| formula | space group | case | method | remark | result |
|---|---|---|---|---|---|
| NaLuS2 | R-3m | Mg on Na's site, in the growth that favours it most | r²SCAN with HSE06 band edges | further charges may be stable | defect formation energy of the +1 charge state for E$_{F}$ at the valence band edge -2.39 eV; defect formation energy of the 0 charge state for E$_{F}$ at the valence band edge 0.84 eV |
| ordered GeSe$_{0.5}$S$_{0.5}$ | P2$_{1}$/m, no. 11 | F on the Se site, under the most favorable growth conditions for the defect | r²SCAN+rVV10 with HSE06 band edges | - | defect formation energy of the +1 charge state for E$_{F}$ at the valence band edge 0.44 eV; defect formation energy of the -1 charge state for E$_{F}$ at the valence band edge 2.32 eV |
| Ba$_{2}$SrWO$_{6}$ | R-3, no. 148 | vanadium on the W site, under the most favorable growth conditions for the defect | r²SCAN with HSE06 band edges | - | defect formation energy of the -1 charge state for E$_{F}$ at the valence band edge 3.34 eV; defect formation energy of the -2 charge state for E$_{F}$ at the valence band edge 7.10 eV |
| Cd3ZnTe4 | P-43m | Te on Zn's site, in the growth that favours it most | r²SCAN+rVV10 with HSE06 band edges | - | defect formation energy of the -3 charge state for E$_{F}$ at the valence band edge 6.35 eV |
| CuGa3As2Te2 | P-4m2 | Eu on Cu's site, in the growth that favours it most | r²SCAN+rVV10 with HSE06 band edges | further charges may be stable | defect formation energy of the +2 charge state for E$_{F}$ at the valence band edge 2.23 eV; defect formation energy of the +1 charge state for E$_{F}$ at the valence band edge 1.88 eV |
| ordered Mg$_{0.75}$Cd$_{0.25}$Te | P-43m, no. 215 | Cd on the Mg site, under the most favorable growth conditions for the defect | r²SCAN+rVV10 with HSE06 band edges | - | defect formation energy of the +2 charge state for E$_{F}$ at the valence band edge 0.61 eV; defect formation energy of the 0 charge state for E$_{F}$ at the valence band edge 0.01 eV |
| ordered Mg$_{0.2}$Cd$_{0.8}$S | R3m, no. 160 | Cd on the Mg site, under the most favorable growth conditions for the defect | r²SCAN+rVV10 with HSE06 band edges | Its formation energy is below zero at every Fermi level, so either the crystal takes up this defect in bulk, or a competing phase that would limit it isn't listed | defect formation energy of the +2 charge state for E$_{F}$ at the valence band edge 0.60 eV; defect formation energy of the 0 charge state for E$_{F}$ at the valence band edge -0.11 eV |
| perovskite CaZrS3 | Pnma | interstitial Ca, in the growth that favours it most | r²SCAN with HSE06 band edges | further charges may be stable | defect formation energy of the +2 charge state for E$_{F}$ at the valence band edge -0.58 eV; defect formation energy of the +1 charge state for E$_{F}$ at the valence band edge 1.43 eV; defect formation energy of the 0 charge state for E$_{F}$ at the valence band edge 3.46 eV |